orthorhombic Zr4FeN2 [Cmcm, #63] was studied in r2SCAN, harmonic, where its maximum phonon energy ħω_max (r²SCAN) equals 490 cm^-1, its min. cell-doubling phonon freq. (r2SCAN, imaginary as negative) equals 50 cm^-1, its upper-to-lower edge frequency ratio of the lowest phonon band gap (r2SCAN, 1 if no gap) equals 1.56 and its volumetric heat capacity at 298 K in the harmonic approximation (r2SCAN) equals 2.36 MJ/(m³·K).